Simulation summary

formula, symmetry, system, theory, remark, result, experiment
UCu2As2, P-3m1, -, r2SCAN, -, As quadrupolar coupling constant CQ (absolute value) 8.78 MHz; highest As NQR frequency 4.39 MHz, -
tetragonal NbMoIr2, P4/mmm, -, r2SCAN, "metallic, and in good metals electrons carry most of the heat", bulk-to-shear modulus ratio 2.07; longitudinal sound velocity 5.65 km/s; shear sound velocity 3.07 km/s; average elastic wave velocity vm 3.42 km/s; θD 411 K; κ_min 1.1 W/m·K, -
amorphous silicon zinc oxide (Si0.72Zn0.28O1.72), -, -, r²SCAN+rVV10, a learned potential made the glass, mass per unit volume 2.83 g/cc, -
tetragonal MnAu4Al2, I4/mmm, -, r2SCAN, -, ⟨V_Bader⟩(Mn) 10.7 Å³; ⟨V_Bader⟩(Au) 24.4 Å³; ⟨V_Bader⟩(Al) 6.7 Å³, -
Ce3Au2Sb3, P63/mmc, -, r²SCAN+rVV10, -, heat of formation -1.1 eV atom⁻¹, -
rhombohedral SrCu2Ga (0001) surface, R-3m, "outermost layer half a plane of Sr, subsurface Cu", r2SCAN, -, outward relaxation of surface Sr atoms relative to the slab center -0.29 Å, -
tetragonal Zr2CuIn, P4/mmm, -, r2SCAN, -, EFG asymmetry parameter η at the In site 0.00; In quadrupolar coupling constant CQ (absolute value) 210 MHz; highest In NQR frequency 34.9 MHz, -
I4/m CsAgO(110) on Fm-3m KH(110), -, -, r²SCAN+rVV10, -, separation work 0.50 J m-2; minimum distance across the interface d_min 2.69 Å; interface dipole (ID) -0.27 eV, -
AlAsO4, Cmmm, at 300 K, r2SCAN, -, "median group velocity of heat-carrying phonons along the direction of highest thermal conductivity 4.6 km/s; median phonon lifetime (heat-carrying modes, κ_max direction) 8.5 ps", -
rhombohedral BaMg2Au, R3m, -, AM05, -, D(E) averaged from about 0.2 eV below to about 0.2 eV above EF 0.590 states/eV per atom; average band velocity magnitude at EF 5.434 10⁵ m/s, -
trigonal LaGaIrO6, P-31c, at 600 K, r2SCAN, -, "κL along a in a single 100 nm grain 1.9 W/m·K; single-grain lattice thermal conductivity κl (b axis, 100 nm grain) 1.9 W/m·K; lattice thermal conductivity along the c axis within a single 100 nm grain 1.5 W/m·K", -
ZrCl4, P2/c, -, r²SCAN+rVV10, -, heat of formation -2.2 eV atom⁻¹, formation enthalpy -980 kJ/mol (monoclinic)
trigonal CsBiBeCl6, P3, -, r²SCAN shifted to the HSE06 gap + SOC, -, "refractive index for 589 nm light polarised normal to the c axis 1.86; n (E ∥ c, λ = 589 nm) 1.78", -
orthorhombic Ta24Os5Au3 (100) surface, C222, -, r2SCAN, -, surface energy γ 3.0 J m-2, -
ZrMo2(110) on an Au2O3(010) substrate, -, -, r²SCAN+rVV10, -, minimum distance across the interface d_min 1.96 Å; interface dipole (ID) -2.75 eV, -
Pm-3n Nb3Ge(100) on P42/nmc ZrO2(001), -, -, r²SCAN+rVV10, -, minimum distance across the interface d_min 2.20 Å; interface dipole (ID) -0.521 eV, -